DFT results

B2 TiFe / MACE-MPA-0 (machine-learned potential) / unit cell volume (Z = 1) 25.81 Å³ / volume per atom 12.91 Å³
orthorhombic perovskite gadolinium orthogallate / r²SCAN / unit cell volume (Z = 4) 224.4 Å³
Ti$_3$VAl$_2$C$_2$ in #156 / r²SCAN / volume of the conventional unit cell (Z = 1) 106.2 Å³ / volume per atom 13.28 Å³
Co$_3$Rh$_5$ in #115 / r²SCAN / unit cell volume 107.2 Å³ / number of formula units Z 1